* chalcopyrite CdSnSb₂: GW (G0W0 from HSE06) calculated minimum direct energy gap 0.16 eV, QP renormalization factor Z_VBM 0.75, Z factor at the conduction band edge 0.76
* NaLiB2N2H10 (P-1), N vacancy, site 2i at 0.11 0.76 0.14: r2SCAN with HSE06 band edges zero-phonon line for hole capture in charge state -1 3.10 eV, Franck–Condon shift for hole capture at charge -1 1.47 eV, mean phonon energy ħω for hole capture at q = -1 77 meV, HR factor S, lower limit (h⁺ capture, charge state -1) 19.1, classical energy barrier for hole capture by multiphonon emission at charge -1 0.45 eV, luminescence peak if a centre of charge -1 captures a hole radiatively 1.63 eV
* ordered SnS₀.₂Te₀.₈ (C2/m, monoclinic): HSE06 (remark: doubtful: the gap is so narrow that the bands may be crossed or inverted) calculated lowest direct bandgap 0.180 eV
* Rb₇Mn₁₂Sb₁₂ (C2/m, monoclinic): r2SCAN+rVV10 density of electronic states at εF 0.059 per eV per atom
* C₁₄H₈Cl₂N₂O (P-1, triclinic): r2SCAN+rVV10 effective hole mass parallel to a 1.2 m_0, effective hole mass along a direction 22 degrees from the crystallographic b axis 34 m_0
* LiCoCrO₄ (C2/c, monoclinic): r2SCAN+U density of states effective mass for electrons 4.6 m_0, Nc at 300 K 2.4e+20 cm⁻³, energy separation to the next conduction band of the same spin 0.00 eV, mh 5.8 m_0, density-of-states mass md* for holes 6.2 m_0, effective density of states in the valence band at 300 K 3.9e+20 cm⁻³
* Sm₃CuSiS₇ (P6₃, hexagonal): r2SCAN electron polaron coupling constant α 1.43, electron polaron binding energy 46 meV, electron effective mass including polaronic renormalisation 0.97 m_0, Fröhlich coupling constant α for holes 2.00, binding energy E_pol of a hole polaron 64 meV, polaron mass for holes 1.9 m_0
* LiBaSb (P63/mmc): r2SCAN+rVV10 and r2SCAN electron polaron coupling constant α 1.23, electron polaron binding energy 22 meV, electron effective mass including polaronic renormalisation 0.49 m_0, Fröhlich coupling constant α for holes 1.01, binding energy E_pol of a hole polaron 18 meV, polaron mass for holes 0.38 m_0